Values from experiment

formula, source, unit cell volume [Å³]
"FeF2 (rutile type, P42/mnm, Z = 2)", measured, 72